[r²SCAN+DMFT at 600 K with a fixed double counting] Mn₃Ru (Immm), double counting: fixed, bands: r2scan, kelvin: 600: magnetic-ion share of the DMFT DOS at the gap edge where that share is smaller (0 if gapless or if a wide band sets the gap) = 0.00 %
[LDA] IrPtCo₆Si₄ (Pm): mean density of states in a window of roughly ±0.4 eV centred on E_F = 0.906 states/eV per atom, spin polarization around the Fermi energy = -9.62 %, maximum spin magnetic moment on a single atom = 0.426 μB
[r²SCAN+U] MnTi₂NbO₈ (Cmmm): antiferromagnetic transition temperature = 20 K, T_ord (mean field) = 52 K, asymptotic Curie temperature = -53 K, total magnon bandwidth W_mag = 6.8 meV, maximum spin-wave velocity = 5.8 km s⁻¹
[r²SCAN+rVV10] Sr2In2Ta3O10 (I4/mmm): B_0 = 124 GPa